Crystal	Symmetry	Method	Result
trigonal CsK3Na2As2	P3m1	r²SCAN+rVV10	electron mass (in the ab plane) 0.16 m_e; electron mass (along c) 0.20 m_e
La2CuPtO6	C2/m	DFT-r2SCAN	electron mass (at 2° from c) 2.8 m_e; electron mass (along b) 2.9 m_e
triclinic Li2NpPuBr8	P-1	r²SCAN+rVV10	electron mass (at 2° from c) 6.2 m_e
Na4NiTeO6	P-1	r²SCAN+U	electron mass (at 16° from [1−11]) 0.45 m_e; electron mass (at 18° from a) 0.46 m_e; electron mass (at 21° from [011]) 0.48 m_e
C27H26O5S	P1	r²SCAN+rVV10	electron mass (along a) 1.3 m_e; electron mass (at 12° from c) 8.0 m_e; electron mass (at 11° from the normal to the ac plane) 17 m_e
hexagonal Cs4K2BiAs	P-6m2	r²SCAN+rVV10	electron mass (in the ab plane) 0.19 m_e; electron mass (along c) 0.18 m_e
CsNpTe2	P63/mmc	r²SCAN+rVV10	electron mass (in the ab plane) 0.39 m_e; electron mass (along c) 0.64 m_e
Tl2SrV2O7	R32	DFT-r2SCAN	electron mass (in the ab plane) 6.1 m_e; electron mass (along c) 6.5 m_e
triclinic C16H36I8N4O4Pb3	P-1	r²SCAN+rVV10	electron mass (at 17° from [101]) 3.4 m_e; electron mass (at 6° from [1−1−1]) 6.4 m_e; electron mass (at 12° from [11−1]) 17 m_e
orthorhombic CsRb2CaCl5	Immm	r²SCAN+rVV10	electron mass (along c) 0.46 m_e; electron mass (along a) 0.48 m_e; electron mass (along b) 0.52 m_e
monoclinic Na3CrNp2S6	C2/m	DFT-r2SCAN	electron mass (at 13° from [101]) 1.1 m_e; electron mass (along b) 3.1 m_e; electron mass (at 12° from [10−1]) 3.5 m_e
orthorhombic CsGdMnS3	Cmcm	r²SCAN+rVV10	electron mass (along c) 1.6 m_e; electron mass (along a) 2.6 m_e; electron mass (along b) 19 m_e